Task: estimate the r²SCAN+rVV10 result for CsNaSn in P-3m1, no. 164.
Answer: conventional cell volume 317.5 Å³, number of formula units Z 2 and volume per atom 52.92 Å³

Task: estimate the PBEsol result for LaAuSi in Cmcm, no. 63.
Answer: conventional cell volume (Z = 4) 271.5 Å³ and volume per atom 22.62 Å³

Task: estimate the MACE-MPA-0 (machine-learned potential) result for MgZn₂O₃ in I-4m2, no. 119.
Answer: conventional cell volume 148.2 Å³ and number of formula units Z 2

Q: What does r2SCAN give for La₂Ni₂Rh in Immm, no. 71?
A: The conventional cell volume is 195.5 Å³ and the number of atoms in the cell is 10.

Q: What does r2SCAN give for Fe₃Cu in P6₃/mmc, no. 194?
A: The conventional cell volume is 95.54 Å³ and the number of formula units Z is 2.

Q: What does r2SCAN give for Pt₈Zn in I4/mmm, no. 139?
A: The conventional cell volume is 271.1 Å³ and the number of atoms in the cell is 18.

Q: What does r²SCAN+D3(BJ)-ATM give for La₃O₄At in P4/mmm, no. 123?
A: The conventional cell volume is 169.8 Å³ and the number of formula units Z is 1.

Task: estimate the HSE06 result for Ga4AlP2N2Sb in Imm2.
Answer: conventional cell volume 346.6 Å³ and number of formula units Z 2

Task: estimate the SevenNet-l3i5 (machine-learned potential) result for TiRuNiAl in P4mm, no. 99.
Answer: conventional cell volume 54.26 Å³ and number of atoms in the cell 4

Q: What does PBE give for SiSn in P3m1, no. 156?
A: The conventional cell volume (6 atoms) is 167.3 Å³ and the volume per atom is 27.88 Å³.

Task: estimate the r2SCAN result for Ni₅ZnSb in P4/mmm, no. 123.
Answer: conventional cell volume 90.23 Å³ and number of formula units Z 1

Task: estimate the PBEsol result for LiBiTi2O6 in R3.
Answer: conventional cell volume (hexagonal axes, Z = 3) 338.8 Å³